Calculated properties

Ru2Mo in C2/m, no. 12; r2SCAN; distance from ruthenium to the closest atom in its first coordination shell: 2.620 angstrom; longest Ru–neighbour distance in the first coordination sphere: 2.785 angstrom